DFT results

Within r²SCAN, Mg3Ni in P42/mnm is found to have a shear modulus of 23.0 GPa, a Young's modulus of 60.5 GPa, a Poisson ratio of 0.32, a density of 2.79 g/cm³, a hydrostatic bulk modulus of 54.9 GPa and a universal anisotropy index of 1.3.
Within r²SCAN, MnCo2Al4 in R-3m is found to have a shear modulus of 91.3 GPa, a Young's modulus of 226 GPa, a Poisson ratio of 0.24, a density of 5.03 g/cm³, a hydrostatic bulk modulus of 144 GPa and a universal anisotropy index of 0.14.
Sc6Sb5Se in C2/m was studied in r²SCAN, where its shear modulus equals 44 GPa and its Young's modulus equals 110 GPa.
Within r²SCAN, Ca2InN in Cmcm is found to have a shear modulus of 33.3 GPa, a Young's modulus of 81.2 GPa, a Poisson ratio of 0.22, a density of 3.95 g/cm³, a hydrostatic bulk modulus of 47.0 GPa and a universal anisotropy index of 0.43. As measured, Ca2InN (orthorhombic) has a density of 3.915 g/cm³ (single crystal, 160 K, X-ray density from lattice parameters).
MnNiZn6 in P4/mmm was studied in r²SCAN, where its shear modulus equals 51.9 GPa, its Young's modulus equals 135 GPa, its Poisson ratio equals 0.30, its density equals 7.95 g/cm³, its hydrostatic bulk modulus equals 113 GPa and its universal anisotropy index equals 1.1.
Lu2YSiC in Cmcm was studied in PBEsol, where its shear modulus equals 56 GPa and its Young's modulus equals 138 GPa.
SrMgAgAl2 in Imm2 was studied in r²SCAN, where its shear modulus equals 28.9 GPa, its Young's modulus equals 73.4 GPa, its Poisson ratio equals 0.27, its density equals 3.89 g/cm³, its hydrostatic bulk modulus equals 53.0 GPa and its universal anisotropy index equals 0.28.
YTiSbO6 in P312 was studied in r²SCAN, where its shear modulus equals 75.0 GPa, its Young's modulus equals 195 GPa, its Poisson ratio equals 0.30, its density equals 5.23 g/cm³, its hydrostatic bulk modulus equals 155 GPa and its universal anisotropy index equals 0.58.